ZnCr2Te4 (Fd-3m), evaluated at temperature T = 600 K
functional: r2SCAN+rVV10
frequency at which the normalised accumulated lattice thermal conductivity reaches 50%: 38 cm⁻¹
frequency at which the normalised accumulated lattice thermal conductivity reaches 90%: 78 cm⁻¹